Computed values

r2SCAN+rVV10 predicts that orthorhombic sodium tellurate (space group Pbcn) has a magnetic moment per formula unit of 0.00 μB. DFT-r2SCAN predicts that monoclinic FePdF6 (space group P2/c) has a magnetic moment of 0.00 μB/formula unit. DFT-r2SCAN gives Cs2PtSn (space group Cmcm) a magnetic moment of 0.00 μB per formula unit. BLYP gives tetragonal MnCo3 (space group P4/mmm) a M_tot per f.u. of 7.98 μB. PBE+U gives orthorhombic KNb2VO7 (space group Pmc2_1) (remark: another spin order may be lower) a magnetic moment of 2.00 μB per formula unit. r2SCAN+U predicts that CeVO3 (space group Pnma) (remark: the magnetic order is undecided) has a magnetic moment of 1.0 μB per formula unit. DFT-HSE06 predicts that orthorhombic Sr2SnS4 (space group Pnma) has a M_tot per f.u. of 0.00 μB. HSE06+D3 predicts that hexagonal KNbS2 (space group P6_3/mmc) has a total spin moment of 0.00 μB per formula unit. r2SCAN+rVV10 gives orthorhombic Sr4SbCl5 (space group Immm) a net magnetisation of 0.00 μB per formula unit. DFT-r2SCAN predicts that orthorhombic rubidium oxide (space group Pnma) has a total magnetic moment per formula unit of 0.00 μB. DFT-HSE06 predicts that MgHg2MnTe4 (space group P-4m2) (remark: another spin order may be lower) has a magnetic moment of 5.00 μB/formula unit. DFT (LDA) gives monoclinic RhPt5Ge2 (space group Cm) a total spin moment of 0.00 μB/formula unit. PBE+D3(BJ) gives trigonal WVS3Se (space group P3m1) (remark: another spin order may be lower) a total spin moment of 0.72 μB/formula unit. DFT-r2SCAN gives orthorhombic CoNi (space group Pnma) a magnetic moment of 2.59 μB per formula unit. r2SCAN+U+rVV10 gives monoclinic BiTiO3 (space group Cc) a magnetic moment of 0.00 μB/formula unit. DFT-r2SCAN predicts that monoclinic Cu2P4S11 (space group C2) has a total magnetic moment of 0.00 μB per formula unit. DFT-PBE predicts that monoclinic Fe2Pt3Ni (space group P2/m) (remark: another spin order may be lower) has a net moment of 7.77 μB/formula unit. DFT-r2SCAN predicts that orthorhombic K2CdO2 (space group Pbcn) has a net magnetic moment of 0.00 μB/formula unit. DFT-r2SCAN predicts that cubic Co4Ni (space group P2_13) has a net magnetic moment of 8.14 μB per formula unit. DFT (LDA) predicts that orthorhombic iron orthosilicate (space group Fmm2) has a magnetic moment per formula unit of 0.00 μB. AM05 predicts that trigonal Mn3PtNi2Sb3 (space group P3m1) has a total spin moment of 12.01 μB/formula unit. r2SCAN+rVV10 predicts that Sc3SbTe3 (space group I4132) has a magnetic moment per formula unit of 0.00 μB. BLYP+U predicts that monoclinic MnBiS2Cl (space group C2/m) (remark: another spin order may be lower) has a total spin moment of 5.0 μB per formula unit. DFT-r2SCAN predicts that Tl3VO4 (space group Imm2) has a magnetic moment of 0.00 μB/formula unit. DFT (LDA) gives HfCrN2 (space group P-6m2) (remark: another spin order may be lower) a net magnetic moment of 1.72 μB/formula unit. DFT-HSE06 predicts that triclinic lithium tetrafluoronickelate(II) (space group P1) has a total magnetic moment per formula unit of 1.20 μB. DFT-HSE06 predicts that orthorhombic UFeS3 (space group Cmcm) (remark: doubtful: it relaxed to a cell whose proportions differ from the given one's by over 8%; another spin order may be lower) has a net moment per formula unit of 6.0 μB. SCAN predicts that cubic MoRhCoCu (space group F-43m) (remark: not the ground state) has a net moment of 1.15 μB/formula unit. DFT-r2SCAN gives trigonal Zr3Ti3Mo4Te3Se4S13 (space group P3) a magnetic moment per formula unit of 0.00 μB. r2SCAN+rVV10 gives AlTiSe3 (space group P21/m) (remark: the magnetic order is undecided) a total spin moment of 0.47 μB/formula unit. DFT-r2SCAN gives orthorhombic ScTi2VC4 (space group Cmmm) a total magnetic moment of 0.00 μB/formula unit. DFT-r2SCAN predicts that orthorhombic Ce4NS3Cl3 (space group Cmc2_1) has a net magnetic moment of 2.00 μB/formula unit.